Simulation summary

LN (LiNbO3) [P4mm] by rSCAN → unit cell volume 64.16 Å³, number of formula units Z 1
Ba3Pd4Bi4 [Immm] by r2SCAN+rVV10 → cell volume (22 atoms) 636.2 Å³
Ni2InBi [Immm] by PBEsol (remark: doubtful) → cell volume 136.2 Å³, number of atoms in the cell 8
half-Heusler ZrCoSb [F-43m] by BEEF-vdW → conventional cell volume 228.7 Å³, number of atoms in the cell 12
Ca2BiNbO6 [I4/m] by PBE → cell volume V 287.9 Å³, number of atoms in the cell 20, volume per atom 14.40 Å³
K2CaPbI6 [Fm-3m] by HSE06 → unit-cell volume (Z = 4) 1959 Å³
Al2PAs [R3m] by HSE06 → unit cell volume (hexagonal axes) 259.5 Å³, number of formula units Z 3
BaSn2S4 [Ama2] by r2SCAN → unit cell volume 816.5 Å³, number of atoms in the cell 28
ScTi2Cl6 [C2] by r2SCAN+U+rVV10 → volume of the unit cell (Z = 2) 404.3 Å³, volume per atom 22.46 Å³
BaWO3 [Pm-3m] by PBEsol → unit cell volume 64.84 Å³, number of atoms in the cell 5
ordered Hf0.5Ti1.5SiC3 [P3m1] by MACE-MPA-0 (machine-learned potential) → cell volume V 152.4 Å³, number of atoms in the cell 12, volume per atom 12.70 Å³
MnFeCo5 [P2/m] by MEAM (force field) → unit-cell volume (14 atoms) 158.4 Å³
WCu5 [Amm2] by PBEsol → unit-cell volume (Z = 2) 147.1 Å³
BaY4Au4 [Immm] by r2SCAN → cell volume V 501.8 Å³, number of atoms in the cell 18
La3Pd5Si [Imma] by r2SCAN → unit cell volume 758.5 Å³, number of formula units Z 4
Ti4N2AsSb [P-6m2] by mBEEF → volume of the unit cell (8 atoms) 107.5 Å³
galena (lead sulphide) by PET-MAD-S 1.6 (machine-learned potential) → volume of the conventional unit cell (Z = 4) 214.2 Å³
PtSi2 [Fm-3m] by MACE-MPA-0 (machine-learned potential) → unit-cell volume 197.1 Å³, number of formula units Z 4
LiHgI [Cmcm] by r2SCAN+rVV10 → unit cell volume (12 atoms) 415.6 Å³, volume per atom 34.63 Å³
ZrV5Ir2 [P-4m2] by PBEsol → volume of the conventional unit cell 113.6 Å³, number of atoms in the cell 8
SrRu2Te5 [I4/mcm] by r2SCAN → volume of the unit cell 1132 Å³, number of atoms in the cell 32
Ba2LuNbO6 [Fm-3m] by MACE-MPA-0+D3(BJ) (machine-learned potential) → conventional cell volume (40 atoms) 593.6 Å³
CrNi6Ga [P4/mmm] by r2SCAN → cell volume V (Z = 1) 87.76 Å³, volume per atom 10.97 Å³
Li2AgAs [Cmcm] by MACE-MPA-0 (machine-learned potential) → unit cell volume 289.6 Å³, number of formula units Z 4